Computed values

(NH4)2TiF6 (P-3m1) / r²SCAN+rVV10 / calculated minimum direct band gap: 5.52 eV
ordered BaSe0.75Te0.25 (Pmmm, orthorhombic) / MACE-MPA-0 (machine-learned potential) / Voigt–Reuss–Hill shear modulus: 21.69 GPa / Hill-averaged Young's modulus: 54.19 GPa / Poisson's ratio from the Hill-averaged bulk and shear moduli: 0.249 / longitudinal sound speed in the polycrystalline material: 3.649 km/s / v_t (polycrystal): 2.108 km/s / Debye temperature Θ_D from the average sound velocity: 205.7 K
ordered SrTe0.8S0.2 (I4/mmm, tetragonal) / r²SCAN+rVV10 / atomic volume: 35.2 Å³/atom
ZrHf2N4 (Cmcm, orthorhombic), valence-band holes / r²SCAN+SOC (remark: The undoped crystal's own electrons and holes change the coefficient by 10 μV/K or more up to 10¹⁸ per cm³ at 300 K, up to 10¹⁹ at 600 K and up to 10²⁰ at 900 K, and the second set's often at heavier doping and lower temperature too. Those values, of which some even have their sign reversed, hang on the gap, and on giving electrons and holes the same relaxation time. r2SCAN usually makes a gap too narrow. HSE06 gives these bands a gap of 0.72 eV) / absolute Seebeck coefficient S(T = 600 K) at doping level N = 1e+18 cm⁻³: -60 μV K⁻¹ / absolute Seebeck coefficient S(T = 600 K) at doping level N = 1e+19 cm⁻³: 143 μV K⁻¹ / absolute Seebeck coefficient S(T = 600 K) at doping level N = 1e+20 cm⁻³: 236 μV K⁻¹ / absolute Seebeck coefficient S(T = 600 K) at doping level N = 1e+21 cm⁻³: 82 μV K⁻¹
Ni5V(PO4)6 (R3) / r²SCAN+U / n(Ni 3d) per atom summed over filled states: 8.1 / mean energy of the filled nickel 3d states measured from the valence band edge: -2.62 eV / n(V 3d) per atom summed over filled states: 2.8 / mean energy of the filled vanadium 3d states measured from the valence band edge: -4.51 eV / n(P 3p) per atom summed over filled states: 1.0 / mean energy of the filled phosphorus 3p states measured from the valence band edge: -5.27 eV
Ir2TiSc (P4/mmm, tetragonal) / DFT (r2SCAN) / bulk elastic modulus: 200 GPa
Li3Rh2Ge (P-3m1) / DFT (r2SCAN) / bulk elastic modulus: 82 GPa
Mo5VSi2 (P-4m2, tetragonal) / DFT (r2SCAN) / intensity reflection coefficient at 450 nm: 58 % / intensity reflection coefficient at 550 nm: 61 % / intensity reflection coefficient at 633 nm: 61 % / intensity reflection coefficient at 650 nm: 61 %
PdTe (10-10) (P6_3/mmc)/RhTe (10-10) (P6_3/mmc) / r²SCAN+rVV10 / work of separation: 1.40 J/m2 / shortest distance across the interface: 2.73 Å / work function difference (PdTe minus RhTe): 0.164 eV
Al2PdRhFe2Zr2 (P-4m2, tetragonal), at the lattice parameters of Ti2Fe2RhPdAl2 / mBEEF / N(E) within ~0.2 eV of E_F: 0.435 states/eV per atom
AcTl5Se4 (C2/m, monoclinic) / r²SCAN+rVV10 shifted to the HSE06 gap / refractive index at 589 nm nearly normal to the bc plane: 3.68 / refractive index along the b axis at 589 nm: 3.90 / refractive index at 589 nm at 7° to the c axis: 3.95
PtFe2Cr (I4/mmm, tetragonal) / DFT (r2SCAN) / local magnetic moment on Cr: -3.12 Bohr magnetons / local magnetic moment on Fe: 2.97 Bohr magnetons / local magnetic moment on Pt: 0.16 Bohr magnetons
β-cristobalite silica (I-42d, tetragonal) / non-SCC DFTB (tight binding) / lowest optical phonon frequency at Γ (imaginary shown as negative): 134.9 cm^-1
alpha-Ta5Si3 (I4/mcm) / DFT (r2SCAN) / Drude plasma frequency in the a direction: 4.0 eV / plasma energy along the c axis: 4.1 eV
Pd2NiNb (Pmmn, orthorhombic) / DFT (r2SCAN) / heat of formation: -0.35 eV per atom
tetragonal erbium phosphate, fluorine replacing oxygen / r²SCAN with HSE06 band edges / 0–0 transition energy for hole capture starting from charge state -1: 4.34 eV / lattice relaxation energy for hole capture by the -1 charge state: 2.01 eV / average phonon energy for hole capture in charge state -1: 71 meV / classical barrier height E_b for nonradiative h⁺ capture at q = -1: 0.67 eV / emission peak energy for radiative hole capture in charge state -1: 2.32 eV / spectral width of the emission at T = 300 K (h⁺ capture, initial q = -1): 0.95 eV
CoZnGa (Pmmm) / DFT (r2SCAN) / largest local moment: 1.05 Bohr magnetons / saturation magnetic polarisation J_s: 0.00 T / absolute DOS spin polarization at E_F: 0.00 % / E(lowest non-FM order) − E(FM): -36.2 meV per magnetic atom
Ga2In4Ba (Cmmm, orthorhombic) / DFT (r2SCAN) / avg. Bader vol. (Ba): 29.2 Å^3 / avg. Bader vol. (In): 26.7 Å^3 / avg. Bader vol. (Ga): 24.8 Å^3
alpha-zinc metaphosphate, zinc interstitial / r²SCAN with HSE06 band edges (remark: further charges may be stable) / spectral width of the emission at T = 300 K (h⁺ capture, initial q = +1): 0.83 eV
Pr3Rb3P4S16 (P-1, triclinic), praseodymium vacancy, 2i site at (0.25, 0.47, 1.0) / r²SCAN+rVV10 with HSE06 band edges (remark: further charges may be stable; 4f levels left out) / (2-/3-) defect level above the top of the valence band: 1.91 eV / (2-/3-) defect level below the bottom of the conduction band: 1.36 eV
distrontium germanide (Fm-3m, cubic) / r²SCAN-L / net spin moment: 0.00 μB/atom
TmTl (100) (Pm-3m) on top of BiVO4 (010) (C2/c) / r²SCAN+rVV10 with HSE06 band edges (remark: this method failed a lab check: a barrier's change between two metals on one substrate; 4f levels left out) / barrier height Φ_Bp: 2.93 eV
ZnCdMgS3 (Cm, monoclinic) / r²SCAN+D3(BJ) / calculated bandgap energy: 2.61 eV
ZrHfCTe (P-6m2, hexagonal) / DFT (r2SCAN) / DOS(E_F) (with SOC): 0.20 per eV per atom